Task: estimate the r2SCAN+rVV10 result for tetragonal CaNi2GeAs in P4/nmm.
Answer: total magnetic moment 0.00 μB per formula unit